Compound, Space group, Method, Remark, Result
Mn3HgSTe3, C2, DFT (PBEsol), -, net magnetic moment per f.u. 0.00 μ_B
Fe3Mn, R-3m, SCAN, "doubtful: the run may have ended in a false, metastable or unconverged electronic or spin state; another spin order may be lower", magnetic moment 7.60 μB per formula unit
BiBaF6, R-3, r2SCAN+rVV10, -, magnetic moment 0.00 μB/formula unit
ScI2, P63mc, r2SCAN+rVV10, -, total magnetic moment 0.47 μB per formula unit
NiNaRbAs2, Cmcm, r2SCAN meta-GGA, -, magnetic moment 0.00 μB/formula unit
BeBrF, Cmc21, HSE06 hybrid DFT, -, net moment 0.00 μB/formula unit
SnPtSb, P2/m, r2SCAN meta-GGA, -, magnetic moment 0.00 μB/formula unit
BiK, P212121, r2SCAN+rVV10, -, total spin moment 0.00 μB/formula unit
Al2Os3Ru3MgSi7, P-1, r2SCAN+rVV10, -, net magnetic moment 0.00 μB/formula unit
Mn3Co5Pd2, P3m1, r2SCAN meta-GGA, another spin order may be lower, total spin moment 20.11 μB per formula unit
V4C2N, C2/c, r2SCAN meta-GGA, -, magnetic moment 0.00 μB per formula unit
C16H6Cu2N16, P21/c, r2SCAN+rVV10, -, magnetic moment 0.00 μB/formula unit